| Compound | Symmetry | Functional | Cell volume (hexagonal axes) [Å³] | Number of atoms in the cell | Volume per atom [Å³] |
|---|---|---|---|---|---|
| AuPd3Sb8 | R-3 | r²SCAN | 850.7 | 36 | 23.63 |